First-principles data

Q: What does r2SCAN+rVV10 give for bilayer black P (remark: this method failed a lab check: normal stiffness)?
A: The normal stiffness is 81.5 GPa/nm.

Q: What does r2SCAN+rVV10 give for bilayer CoC2N2S2 (remark: this method failed a lab check: normal stiffness)?
A: The normal stiffness is 47.1 GPa/nm.

Q: What does r2SCAN+rVV10 give for the Pb2As2Te5 homobilayer?
A: The normal stiffness is 27.0 GPa/nm, the shear stiffness is 17.5 GPa/nm and the gap between the layers' outermost nuclei is 2.83 Å.

Task: estimate the r2SCAN+rVV10 result for the Nb2AgS4 homobilayer.
Answer: normal stiffness 77.4 GPa/nm, shear stiffness 10.5 GPa/nm and gap between the layers' outermost nuclei 3.027 Å